With r2SCAN meta-GGA, we obtain for MnCo [#187] an entropy S at T = 298.15 K of 49.42 J/(mol K).
Calculations on MgBe2As2 [P-3m1] with DFT (PBEsol) yield an entropy S at T = 298.15 K of 122.40 J/(mol K).
With r2SCAN meta-GGA, we obtain for Mg2SrO3 [P-3m1] an entropy S at T = 298.15 K of 114.96 J/(mol K).
With PET-OMAD-S (machine-learned potential), we obtain for MoRh [#187] an entropy S at T = 298.15 K of 66.30 J/(mol K).
In the lab, Pd (Fm-3m) shows a standard entropy of 9.05 cal/(mol K) (298 K). With PET-OMAD-S (machine-learned potential), we obtain for hcp palladium (Pd) [#194] an entropy S at T = 298.15 K of 36.63 J/(mol K).
With PET-OMAD-S (machine-learned potential), we obtain for Ca2SrO3 [#164] an entropy S at T = 298.15 K of 138.60 J/(mol K).
With r2SCAN meta-GGA, we obtain for D022 niobium trialuminide (NbAl3) [#139] an entropy S at T = 298.15 K of 86.80 J/(mol K).
With r2SCAN meta-GGA, we obtain for GaAlPAs [#160] an entropy S at T = 298.15 K of 103.24 J/(mol K).
Experimentally, MgSO4 (phase not stated) has a standard entropy of 91.4 J/(mol K) (298 K). With DFT (PBEsol), we obtain for magnesium sulfate (MgSO4) [#141] an entropy S at T = 298.15 K of 94.86 J/(mol K).
With r2SCAN meta-GGA, we obtain for Sr2CdO3 [#164] an entropy S at T = 298.15 K of 163.80 J/(mol K).
With r2SCAN meta-GGA, we obtain for SrCaTe2 [R-3m] an entropy S at T = 298.15 K of 172.00 J/(mol K).
With PET-OMAD-S (machine-learned potential), we obtain for SnSi5 [P3m1] an entropy S at T = 298.15 K of 148.20 J/(mol K).
With DFT (PBEsol), we obtain for PtAg [#187] an entropy S at T = 298.15 K of 79.94 J/(mol K).
Calculations on GaB2NP2 [#156] with PET-OMAD-S (machine-learned potential) yield an entropy S at T = 298.15 K of 77.88 J/(mol K).
Calculations on GaAlSb2 [P3m1] with PET-OMAD-S (machine-learned potential) yield an entropy S at T = 298.15 K of 146.80 J/(mol K).
With r2SCAN meta-GGA, we obtain for Sr2STe [R-3m] an entropy S at T = 298.15 K of 159.80 J/(mol K).